First-principles data

fluorite-type LaH2 (Fm-3m)
functional: r2SCAN+rVV10
cohesive energy: 3.72 eV per atom

monoclinic yttrium chloride (C2/m, monoclinic), lattice parameters and atomic positions from r2SCAN+rVV10
functional: RPA
cohesive energy: 4.53 eV per atom
measured: cohesive energy = 4.64 eV per atom (heats of formation)

hexagonal Fe2Mo3O8 (iron molybdenum oxide) (P6_3mc, hexagonal)
functional: r2SCAN
cohesive energy: 5.66 eV per atom